At the DFT-r2SCAN level, MgPdIn3 intermetallic (space group P21/c, No. 14) shows a Pd 4d projected DOS at the Fermi level (states/eV per Pd atom) of 0.19, an In 5s projected DOS at the Fermi level (states/eV per In atom) of 0.11 and an In 5p projected DOS at the Fermi level (states/eV per In atom) of 0.41. According to DFT-r2SCAN, Zr3MnCo7Ir (space group R3m) has a Zr 4d projected DOS at the Fermi level (states/eV per Zr atom) of 0.63, a Mn 3d projected DOS at the Fermi level (states/eV per Mn atom) of 0.23, a Co 3d projected DOS at the Fermi level (states/eV per Co atom) of 0.84 and an Ir 5d projected DOS at the Fermi level (states/eV per Ir atom) of 0.38. At the DFT-r2SCAN level, LaMnPt2 (space group R-3m) shows a La 5d projected DOS at the Fermi level (states/eV per La atom) of 0.50, a La 4f projected DOS at the Fermi level (states/eV per La atom) of 0.048, a Mn 3d projected DOS at the Fermi level (states/eV per Mn atom) of 0.20 and a Pt 5d projected DOS at the Fermi level (states/eV per Pt atom) of 0.10. According to DFT-r2SCAN, HfVGe (space group I4/mmm) has a Hf 5d projected DOS at the Fermi level (states/eV per Hf atom) of 0.34, a V 3d projected DOS at the Fermi level (states/eV per V atom) of 0.51, a Ge 4s projected DOS at the Fermi level (states/eV per Ge atom) of 0.003 and a Ge 4p projected DOS at the Fermi level (states/eV per Ge atom) of 0.080.